Compound & Space group & Case & Functional & Result \\
\hline
rhombohedral B4C & R-3m & B vacancy, site 18h at 0.17 0.83 0.14 & r2SCAN with HSE06 band edges & transition level ε(+1/0) measured from the VBM 0.71 eV; transition level ε(+1/0) measured down from the CBM 1.82 eV; transition level ε(0/−1) measured from the VBM 1.47 eV; transition level ε(0/−1) measured down from the CBM 1.06 eV \\
CaTiF6 & C2/m & - & hybrid DFT (HSE06) & calculated E_gap 7.08 eV \\
hexagonal Zr-Bi compound Zr5Bi & No. 189 & - & DFT (r2SCAN) & bulk modulus B_0 99 GPa \\
Nb5Fe4Si4 & I4/m & - & DFT (r2SCAN) & principal component of the electric field gradient at the iron site -0.85 ×10²¹ V/m²; iron electric field gradient (EFG) asymmetry parameter 0.81; principal component of the electric field gradient at the silicon site -0.73 ×10²¹ V/m²; silicon electric field gradient (EFG) asymmetry parameter 0.10 \\